- tetragonal As2Pa in P4/nmm: r2SCAN volume of the conventional unit cell (6 atoms) 131.0 Å³, volume per atom 21.84 Å³
- monoclinic Nb2O7Sn in C2/c: r2SCAN cell volume V (40 atoms) 483.2 Å³
- cubic Au2NiZn in Fm-3m: HISS cell volume V (Z = 4) 233.9 Å³
- trigonal AlCo3Fe2 in P-3m1: r2SCAN volume of the unit cell 68.34 Å³, number of atoms in the cell 6
- Lu3SeSF5 in R3m: r2SCAN+rVV10 cell volume V (hexagonal axes, Z = 3) 504.3 Å³
- tetragonal CoIr in P4mm: PET-OMat-S (machine-learned potential) unit-cell volume 102.3 Å³, number of atoms in the cell 8
- cubic N4W3Zr in Pm-3m: r2SCAN unit cell volume (Z = 1) 84.50 Å³
- orthorhombic Re3Ti in Immm: r2SCAN cell volume 118.6 Å³, number of formula units Z 2, volume per atom 14.82 Å³
- cubic TeZn in F-43m: BLYP volume of the conventional unit cell 251.8 Å³, number of formula units Z 4
- orthorhombic Cu2KNi2S3 in Pmm2: r2SCAN unit cell volume 268.6 Å³, number of atoms in the cell 16
- trigonal CdMgSe3Zn in P3m1: SevenNet-l3i5 (machine-learned potential) volume of the conventional unit cell (6 atoms) 161.1 Å³
- HfGeO4 in Pmmn: PBEsol unit-cell volume 124.5 Å³, number of formula units Z 2
- monoclinic HO8V4 in Pm: r2SCAN unit-cell volume 120.2 Å³, number of atoms in the cell 13
- trigonal Ba6O18PtTi5 in P3m1: r2SCAN volume of the conventional unit cell 400.8 Å³, number of formula units Z 1, volume per atom 13.36 Å³
- orthorhombic B2LaRhRu in F222: r2SCAN unit cell volume (Z = 8) 605.2 Å³
- monoclinic As2CdSn in Cm: PET-MAD-S 1.6 (machine-learned potential) unit cell volume 228.6 Å³, number of formula units Z 2, volume per atom 28.57 Å³